First-principles data

orthorhombic MgSiPBi (I212121, No. 24) / DD-r2SCANH / calculated VBM–CBM gap: 1.00 eV
chalcopyrite CdSnAs2 (I-42d, No. 122), missing tin atom, in the growth regime where the defect forms most readily / r2SCAN+rVV10 with HSE06 band edges / defect formation energy ΔH_D,q (q = +2, E_F = E_V): 1.78 eV / defect formation energy ΔH_D,q (q = +1, E_F = E_V): 1.78 eV / defect formation energy ΔH_D,q (q = 0, E_F = E_V): 1.61 eV / defect formation energy ΔH_D,q (q = -1, E_F = E_V): 2.80 eV